DFT results

r2SCAN+rVV10 run on MgBi2 in P4/nmm finished: Bader partial charge averaged over Mg sites = 1.49 e, Bader partial charge averaged over Bi sites = -0.74 e
r2SCAN+rVV10 run on V2O5 in C2/m finished: elastic constant C44 = 34.2 GPa, elastic constant C55 = 43.5 GPa, elastic constant C66 = 47.8 GPa, elastic constant C15 = 8.7 GPa, elastic constant C25 = -3.9 GPa, elastic constant C35 = -2.9 GPa
PET-OMAD-S (machine-learned potential) run on Ag2CuSbSe4 in Amm2 finished: energy per atom referenced to the I-42m atomic arrangement = 14.51 meV per atom
r2SCAN+rVV10 with HSE06 band edges run on CaHI(001) deposited on KCl(100) finished: hole barrier from the film into the substrate = 0.70 eV, electron barrier from the substrate into the film = -1.98 eV